We ran PBEsol+DMFT on Pb2CrO4 (space group No. 139) (in the unit cell of Ba2CrO4) and found that its electronic specific heat coefficient Cel/T is 107.80 mJ/(mol K²).
We ran PBEsol+DMFT on TiPtGe (space group No. 187) and found that its electronic specific heat coefficient Cel/T is 4.335 mJ/(mol K²).